At the DFT (PBEsol) level, Cd2HgSeTe2 in Cm shows a volume of the unit cell of 386.2 Å³ and a number of atoms in the cell of 12.

At the r2SCAN meta-GGA level, B2 MnNi shows a volume of the unit cell (2 atoms) of 24.88 Å³.